DFT results

## Ba3NiPd5 (Cm, no. 8)
r²SCAN results
unit cell volume: 1507 Å³
number of formula units Z: 8

## BiGaTe3 (Cmc2_1, no. 36)
PET-OMat-S+D3(BJ) (machine-learned potential) results
unit cell volume: 680.7 Å³
number of atoms in the cell: 20

## rhombohedral KNbO3 (R3m)
SCAN results
unit cell volume (hexagonal axes): 194.4 Å³
number of formula units Z: 3

## Ti3Zn2O (P4_132, no. 213)
r²SCAN results
unit cell volume (Z = 4): 315.6 Å³

## MgO (Cm)
PBEsol results
volume of the unit cell: 190.7 Å³
number of formula units Z: 8

## Sn2Sb2Te3Se2 (P-3m1, no. 164)
r2SCAN+rVV10 results
cell volume (Z = 1): 273.2 Å³

## NiCuBC (Amm2, no. 38)
LDA results
volume of the unit cell (8 atoms): 64.89 Å³
volume per atom: 8.111 Å³

## Sr4Mn2Fe2O9 (I4mm, no. 107)
r²SCAN results
unit cell volume: 448.8 Å³
number of formula units Z: 2
volume per atom: 13.20 Å³

## Na2PdC2 (Immm, no. 71)
r²SCAN results
cell volume: 185.6 Å³
number of formula units Z: 2

## Ba5SrC12O12N12 (R-3)
r2SCAN+rVV10 results
unit cell volume (hexagonal axes): 1672 Å³
number of atoms in the cell: 126
volume per atom: 13.27 Å³

## Ti2CuAl3 (P6_3/mmc, no. 194)
EAM (force field) results
remark: doubtful: it relaxed to a cell whose proportions differ from the given one's by over 8%
unit cell volume: 193.2 Å³
number of atoms in the cell: 12

## ZnAl (P-6m2)
PBEsol results
volume of the conventional unit cell (6 atoms): 92.22 Å³

## Pd6In2SnSb (P-6m2, no. 187)
r²SCAN results
unit cell volume (10 atoms): 188.8 Å³

## ZrAlB4 (Pmmm, no. 47)
PBE results
unit cell volume: 56.69 Å³
number of atoms in the cell: 6

## In2BP2As (I-4m2)
PBEsol results
cell volume V (12 atoms): 250.0 Å³

## Mg2CoZnCu2 (C2/m)
r²SCAN results
cell volume (12 atoms): 168.1 Å³
volume per atom: 14.01 Å³

## Ge2BiSb3Te8 (Pm, no. 6)
r²SCAN results
unit cell volume: 443.6 Å³
number of formula units Z: 1

## BaMgZnI6 (Pc)
r2SCAN+rVV10 results
unit cell volume: 697.0 Å³
number of atoms in the cell: 18
volume per atom: 38.72 Å³

## Cu3In2Ge (P6/mmm, no. 191)
HSE06 results
unit cell volume: 107.4 Å³
number of formula units Z: 1

## ordered Cs0.5Rb0.5HBrCl (C2, no. 5)
HSE06 results
unit cell volume: 516.4 Å³
number of atoms in the cell: 16
volume per atom: 32.27 Å³

## ordered NaSe0.75S0.25 (P3m1, no. 156)
HSE06 results
cell volume V (8 atoms): 198.6 Å³

## ordered Li0.5Na0.5Al0.5Ga0.5S2 (I-4, no. 82)
TM results
volume of the unit cell (16 atoms): 335.3 Å³

## zinc-blende AlAs (F-43m)
PBE results
volume of the unit cell: 188.4 Å³
number of atoms in the cell: 8

## wurtzite ZnTe (P6_3mc, no. 186)
PBEsol results
cell volume V (Z = 2): 111.0 Å³